Calculated properties

Compound & Symmetry & Functional & Remark & Net moment per formula unit [μB] \\
\hline
BaLu2HfO6 & P21 & HSE06 & - & 0.00 \\
CsF7Rh & R3 & r2SCAN & - & 3.00 \\
CoGeTi & P-62m & PBE & - & 0.25 \\
Ba2MgO6Os & Fm-3m & r2SCAN & - & 2.0 \\
LuB2C2 & P4/mbm & r2SCAN & - & 0.00 \\
BrSeV & P21/m & r2SCAN+D3(BJ) & another spin order may be lower & 2.00 \\
MnS & R-3m & PBEsol & - & 0.00 \\
NaNbSe2 & P63/mmc & r2SCAN+rVV10 & - & 0.00 \\
Mg2Rh4SnTl & I41/amd & r2SCAN & - & 0.00 \\
HgGeSe3 & C222 & r2SCAN+rVV10 & - & 0.00 \\
AgBeBO3 & P21 & r2SCAN+rVV10 & - & 0.00 \\
Al2IrTh6 & I4/m & PBE & - & 0.00 \\
CoNiCu & P3m1 & r2SCAN & - & 0.00 \\
KCuO & I4/mmm & r2SCAN & - & 0.00 \\
MoS8Ti2Zr & P2/m & LDA & - & 0.00 \\
Hf3Si3Ta2 & P63/mcm & r2SCAN & - & 0.00 \\
CaF4OV & Fdd2 & PBE+U & another spin order may be lower & 1.00 \\
N12RuTa11 & R32 & r2SCAN & the magnetic order is undecided & 0.00 \\
CaFeBO4 & Ccc2 & r2SCAN & - & 0.00 \\
Au2GaGd2Sb & P-6m2 & PBEsol & another spin order may be lower & 14.17 \\
DyHCl2 & P63/mmc & r2SCAN+rVV10 & 4f moments left out & 0.00 \\
AsLiMg & F-43m & r2SCAN & - & 0.00 \\
Cu3PSe4 & Pmn21 & r2SCAN+rVV10 & - & 0.00 \\
F7KTi2 & Amm2 & r2SCAN+U & - & 0.00 \\